C12H21N2NaS (space group P-1), electrons
functional: HSE06 + SOC
remark: The electrons are so heavy that they may hop rather than move in bands, which the calculation assumes
Seebeck coefficient S at T = 300 K and doping concentration 1e+18 cm⁻³: -701 μV K⁻¹
Seebeck coefficient S at T = 300 K and doping concentration 1e+19 cm⁻³: -503 μV K⁻¹
Seebeck coefficient S at T = 300 K and doping concentration 1e+20 cm⁻³: -303 μV K⁻¹
Seebeck coefficient S at T = 300 K and doping concentration 1e+21 cm⁻³: -90 μV K⁻¹

monoclinic RhSi₃P₃ (space group P2₁), hole transport
functional: HSE06 + SOC
Seebeck coefficient S at T = 300 K and doping concentration 1e+18 cm⁻³: 570 μV K⁻¹
Seebeck coefficient S at T = 300 K and doping concentration 1e+19 cm⁻³: 373 μV K⁻¹
Seebeck coefficient S at T = 300 K and doping concentration 1e+20 cm⁻³: 181 μV K⁻¹
Seebeck coefficient S at T = 300 K and doping concentration 1e+21 cm⁻³: 47 μV K⁻¹